Computed values

Within r2SCAN+U, F<sub>11</sub>Pu<sub>2</sub>Th [Ibam, no. 72] is found to have a net magnetization of 0.64 Bohr magnetons per atom.

Within DFT (r2SCAN), Cu<sub>3</sub>Sc<sub>2</sub>Zr [P4/mmm, no. 123] is found to have a net magnetization of 0.00 Bohr magnetons per atom.

Within v2-sregTM, HgS<sub>2</sub>V [Pmc2<sub>1</sub>, no. 26] (magnetic ordering: ferromagnetic) is found to have a net magnetization of 0.17 Bohr magnetons per atom.

Within BEEF-vdW, CoGa<sub>2</sub>Sc<sub>4</sub>Zn [R-3m, no. 166] is found to have a net magnetization of 0.07 Bohr magnetons per atom.